Gd2RhAu (Amm2) was studied in r2SCAN, where its D(EF) equals 0.62 per eV per atom.

Within r2SCAN, GdPS (Pnma) (T/K = 600) is found to have a median group velocity of heat-carrying phonons along the direction of highest thermal conductivity of 2.0 km s⁻¹ and a κ-weighted median phonon lifetime for transport along the most conductive direction of 6.0 ps.